Li5NaN2 in P6/mmm, hexagonal was studied in r2SCAN, where its cell volume equals 96.96 Å³ and its number of formula units Z equals 1.

KClF4 in I4/mcm, tetragonal was studied in r2SCAN+rVV10, where its cell volume equals 387.4 Å³ and its number of formula units Z equals 4.

YSc3AlN5 in Imm2 was studied in MACE-MPA-0 (machine-learned potential), where its cell volume (20 atoms) equals 233.2 Å³.

Within PBEsol, CuBa4 in Pm-3m, cubic is found to have a cell volume of 253.9 Å³, a number of formula units Z of 1 and a volume per atom of 50.78 Å³.

ZrHfN2 in P-6m2, hexagonal was studied in PET-MAD-S 1.6 (machine-learned potential), where its cell volume equals 47.09 Å³ and its number of formula units Z equals 1.

Within r2SCAN, CaZrO3 in Pnma is found to have a cell volume (20 atoms) of 240.8 Å³.

RbK3SeTe4 in Imm2, orthorhombic was studied in PBEsol, where its cell volume (36 atoms) equals 1472 Å³.

NaTl2AcBr6 in P21/c was studied in r2SCAN+rVV10, where its cell volume (Z = 2) equals 690.0 Å³.